Computed values

* LuBiO3 in Pnma, interstitial H, in the growth that favours it most: r2SCAN with HSE06 band edges formation energy E_f of the defect with charge +1 for a Fermi level at the top of the valence band -1.05 eV, formation energy E_f of the defect with charge -1 for a Fermi level at the top of the valence band 4.03 eV
* Mn2N in P-31m: r²SCAN logarithmic derivative of the magnetic moment with respect to volume 0.93, bulk modulus (K) 106 GPa
* Au2LaSi2 in I4/mmm: PBEsol with spin–orbit coupling plasma energy ħω_p along a 4.7 eV, plasma frequency ωp along c 4.7 eV
* Au5Sr2Sb3 in Ibam: r2SCAN+rVV10 Vzz at the Sr nucleus 1.49 ×10²¹ V/m², EFG asymmetry parameter η at the Sr site 0.59, magnitude of e²qQ/h at the Sr site 11.0 MHz, highest pure quadrupole resonance frequency of strontium 1.78 MHz
* AlGaCu2S4 in I-4, +3% uniaxial strain along [110], other dimensions held: SevenNet-0+D3(BJ) (machine-learned potential) E_strain 6.226 meV per atom, applied uniaxial stress (σ > 0 for tension) 3.619 GPa
* Fr2LiAsO4 in Cmc21: HSE calculated Eg^dir 5.24 eV, calculated band gap with SOC 5.17 eV, calculated direct band gap with SOC 5.22 eV
* AlAsSb (Sb fraction 0.875)/AlGaSb (Al fraction 0.9375) interface grown on AlAs0.125Sb0.875(110): HSE06 with spin–orbit coupling conduction band offset ΔEc (positive if lower in AlAs0.125Sb0.875) 0.000 eV, valence band offset ΔEv (positive if lower in Al0.9375Ga0.0625Sb) -0.135 eV, calculated band gap Eg of AlAs0.125Sb0.875 1.518 eV, calculated band gap Eg of Al0.9375Ga0.0625Sb 1.383 eV
* Ba3SiO5 in P-43m, Sb-on-Si substitution, 1 in 4: r²SCAN total magnetization of the cell 1 Bohr magnetons, maximum spin magnetic moment on a single atom 0.144 Bohr magnetons
* Ni4VZr2As4 in Pm: r²SCAN ΔHf -0.73 eV per atom
* Ni2Hf4S in C2/m: r²SCAN ε2 at 0.5 eV excluding the intraband (Drude) term 46, ε2 at 0.75 eV excluding the intraband (Drude) term 37, ε2 at 1 eV excluding the intraband (Drude) term 36, ε2 at 1.25 eV excluding the intraband (Drude) term 34, ε2 at 1.5 eV excluding the intraband (Drude) term 27, ε2 at 2 eV excluding the intraband (Drude) term 18
* ZnAuRhSc in I-4m2: r²SCAN ε2 at 3 eV excluding the intraband (Drude) term 15, ε2 at 5 eV excluding the intraband (Drude) term 9.4
* GaAl3N4 in Pm, neutral Ga vacancy, Ga-rich: r²SCAN E_f (unrelaxed) 8.00 eV, ΔM_tot 3 Bohr magnetons